First-principles data

* monoclinic Li2SiO3 [Cc]: r2SCAN0 unit-cell volume 230.4 Å³, number of formula units Z 4, volume per atom 9.600 Å³
* Ga2AlN2As [P3m1]: SOGGA conventional cell volume 83.79 Å³, number of atoms in the cell 6
* orthorhombic Zn6AuCu2Ta3 [Cmmm]: BEEF-vdW unit cell volume 370.5 Å³, number of atoms in the cell 24, volume per atom 15.44 Å³
* rhombohedral Zr5Y2O13 [R3]: DFT-r2SCAN unit cell volume (hexagonal axes) 1452 Å³, number of formula units Z 6
* Li2GaGeO3N [Pmn21]: DFT-HSE06 unit cell volume 172.0 Å³, number of formula units Z 2
* hexagonal Mg4PI5 [P-62m]: WC unit-cell volume (Z = 1) 343.4 Å³
* 2H-WTe2: optB86b-vdW unit-cell volume 152.8 Å³, number of atoms in the cell 6
* cubic SnNi6Y12 [Im-3]: DFT-r2SCAN volume of the conventional unit cell 922.6 Å³, number of atoms in the cell 38
* rhombohedral Co3TeO6 [R3]: DFT-PBEsol (remark: not the ground state) conventional cell volume (hexagonal axes, 30 atoms) 313.9 Å³, volume per atom 10.46 Å³
* orthorhombic ordered In0.2Ga0.4Al0.4P [Imm2]: GFN1-xTB (tight binding) unit cell volume (20 atoms) 451.9 Å³, volume per atom 22.60 Å³
* tetragonal W5Sb4 [I4/m]: PET-OMAD-S (machine-learned potential) unit-cell volume 372.3 Å³, number of atoms in the cell 18, volume per atom 20.69 Å³
* trigonal CsTl3Se2O6 [P-3]: DFT-r2SCAN conventional cell volume (12 atoms) 258.5 Å³
* cubic Zn2Ti3N [P4_132]: DFT-r2SCAN volume of the unit cell 316.0 Å³, number of atoms in the cell 24
* triclinic Hf5Ca2O12 [P1]: DFT-PBE unit cell volume 242.4 Å³, number of atoms in the cell 19, volume per atom 12.76 Å³
* tetragonal CoHg2BaO5 [I4/mcm]: DFT-r2SCAN unit cell volume (36 atoms) 513.4 Å³
* Rh4Co6NiRu [P-1]: DFT-PBEsol conventional cell volume (Z = 1) 142.1 Å³